Hf₃Zn₃C [#227] was studied in r2SCAN, where its average net Bader charge per Hf atom equals 1.49 e, its average net Bader charge per Zn atom equals -0.70 e and its average net Bader charge per C atom equals -2.35 e.
Within r²SCAN+rVV10, RbCdRhBr6 [P312] is found to have an average net Bader charge per Rb atom of 0.87 e, an average net Bader charge per Cd atom of 1.07 e, an average net Bader charge per Rh atom of 0.76 e and an average net Bader charge per Br atom of -0.45 e.
Within r2SCAN, Y₅Al₄ [#14] is found to have an average net Bader charge per Y atom of 1.47 e and an average net Bader charge per Al atom of -1.83 e.
Within r2SCAN, Zr₂Ni₉Zn [#123] is found to have an average net Bader charge per Zr atom of 1.57 e, an average net Bader charge per Ni atom of -0.38 e and an average net Bader charge per Zn atom of 0.31 e.
C10H11NTe [P-1] was studied in r²SCAN+rVV10, where its average net Bader charge per C atom equals -0.01 e, its average net Bader charge per N atom equals -1.28 e and its average net Bader charge per Te atom equals 0.76 e.
Within r2SCAN, TlZnCrSe3 [P21/m] is found to have an average net Bader charge per Tl atom of 0.62 e, an average net Bader charge per Zn atom of 0.76 e, an average net Bader charge per Cr atom of 1.26 e and an average net Bader charge per Se atom of -0.88 e.
Fe5GeB2 [I4/mcm] was studied in r2SCAN, where its average net Bader charge per Fe atom equals 0.39 e, its average net Bader charge per Ge atom equals -0.57 e and its average net Bader charge per B atom equals -0.70 e.
KPuCl₅ [#15] was studied in r²SCAN+U, where its average net Bader charge per K atom equals 0.89 e, its average net Bader charge per Pu atom equals 2.30 e and its average net Bader charge per Cl atom equals -0.64 e.
Within r2SCAN, Cr₅Rh₆Si [#71] is found to have an average net Bader charge per Cr atom of 0.85 e, an average net Bader charge per Rh atom of -0.83 e and an average net Bader charge per Si atom of 0.72 e.
Y₂Ni [#12] was studied in r2SCAN, where its average net Bader charge per Y atom equals 1.01 e and its average net Bader charge per Ni atom equals -2.02 e.
Within r2SCAN, Pd₁₄InGa [#123] is found to have an average net Bader charge per Pd atom of -0.11 e, an average net Bader charge per In atom of 0.89 e and an average net Bader charge per Ga atom of 0.71 e.
Within r2SCAN, SrNiPtAl₅ [#44] is found to have an average net Bader charge per Sr atom of 1.36 e, an average net Bader charge per Ni atom of -3.54 e, an average net Bader charge per Pt atom of -4.21 e and an average net Bader charge per Al atom of 1.28 e.
Er₂CrS₄ [#29] was studied in r2SCAN, where its average net Bader charge per Er atom equals 1.98 e, its average net Bader charge per Cr atom equals 1.22 e and its average net Bader charge per S atom equals -1.29 e.
NiFe₃V₂(PO₄)₆ [#1] was studied in r²SCAN+U, where its average net Bader charge per Ni atom equals 1.46 e, its average net Bader charge per Fe atom equals 2.04 e, its average net Bader charge per V atom equals 2.18 e, its average net Bader charge per P atom equals 3.89 e and its average net Bader charge per O atom equals -1.47 e.
La6Mg5Zn [Cmmm] was studied in r2SCAN, where its average net Bader charge per La atom equals 0.70 e, its average net Bader charge per Mg atom equals -0.57 e and its average net Bader charge per Zn atom equals -1.38 e.
Within r2SCAN, Y₂Pt₉Sb [#123] is found to have an average net Bader charge per Y atom of 1.81 e, an average net Bader charge per Pt atom of -0.52 e and an average net Bader charge per Sb atom of 1.07 e.
BiIn₂TaO₈ [#65] was studied in r2SCAN, where its average net Bader charge per Bi atom equals 2.64 e, its average net Bader charge per In atom equals 2.04 e, its average net Bader charge per Ta atom equals 3.07 e and its average net Bader charge per O atom equals -1.22 e.
Sb [#141] was studied in r²SCAN+rVV10, where its average net Bader charge per Sb atom equals 0.00 e.
Cs₂KNpO₅ [#71] was studied in r2SCAN, where its average net Bader charge per Cs atom equals 0.85 e, its average net Bader charge per K atom equals 0.89 e, its average net Bader charge per Np atom equals 2.89 e and its average net Bader charge per O atom equals -1.09 e.
Within r²SCAN+U, Ce₂SeF₄ [#166] is found to have an average net Bader charge per Ce atom of 2.24 e, an average net Bader charge per Se atom of -1.27 e and an average net Bader charge per F atom of -0.80 e.
Cs2LiRhI6 [P-3m1] was studied in r²SCAN+rVV10, where its average net Bader charge per Cs atom equals 0.83 e, its average net Bader charge per Li atom equals 0.90 e, its average net Bader charge per Rh atom equals 0.35 e and its average net Bader charge per I atom equals -0.49 e.
Within r2SCAN, La₃Rh₃Te₄ [#220] is found to have an average net Bader charge per La atom of 1.57 e, an average net Bader charge per Rh atom of -0.73 e and an average net Bader charge per Te atom of -0.63 e.
Within r2SCAN, Y₂AsSe [#123] is found to have an average net Bader charge per Y atom of 1.77 e, an average net Bader charge per As atom of -1.95 e and an average net Bader charge per Se atom of -1.59 e.
Within r2SCAN, SrAuSn₂ [#63] is found to have an average net Bader charge per Sr atom of 1.43 e, an average net Bader charge per Au atom of -1.15 e and an average net Bader charge per Sn atom of -0.14 e.
SrPd2PtAs [P4/nmm] was studied in r2SCAN, where its average net Bader charge per Sr atom equals 1.45 e, its average net Bader charge per Pd atom equals -0.23 e, its average net Bader charge per Pt atom equals -0.81 e and its average net Bader charge per As atom equals -0.17 e.
Y₅Ni₂Ge [#140] was studied in r2SCAN, where its average net Bader charge per Y atom equals 1.32 e, its average net Bader charge per Ni atom equals -2.04 e and its average net Bader charge per Ge atom equals -2.41 e.
Within r²SCAN+rVV10, Cs₆PbCl₈ [#148] is found to have an average net Bader charge per Cs atom of 0.86 e, an average net Bader charge per Pb atom of 1.30 e and an average net Bader charge per Cl atom of -0.80 e.
Am4Ti4O9S4 [Cm] was studied in r2SCAN, where its average net Bader charge per Am atom equals 1.91 e, its average net Bader charge per Ti atom equals 2.13 e, its average net Bader charge per O atom equals -1.26 e and its average net Bader charge per S atom equals -1.22 e.
Within r²SCAN+rVV10, Cs₂ThPuS₄ [#10] is found to have an average net Bader charge per Cs atom of 0.75 e, an average net Bader charge per Th atom of 2.28 e, an average net Bader charge per Pu atom of 1.64 e and an average net Bader charge per S atom of -1.36 e.
Within r²SCAN+rVV10, CuGaP₂Cl₄ [#68] is found to have an average net Bader charge per Cu atom of 0.55 e, an average net Bader charge per Ga atom of 1.64 e, an average net Bader charge per P atom of 0.07 e and an average net Bader charge per Cl atom of -0.58 e.
LaNCl₃ [#2] was studied in r²SCAN+rVV10, where its average net Bader charge per La atom equals 2.12 e, its average net Bader charge per N atom equals -0.01 e and its average net Bader charge per Cl atom equals -0.70 e.
Within r²SCAN+rVV10, NaAg₂OsCl₈ [#10] is found to have an average net Bader charge per Na atom of 0.88 e, an average net Bader charge per Ag atom of 0.68 e, an average net Bader charge per Os atom of 1.59 e and an average net Bader charge per Cl atom of -0.48 e.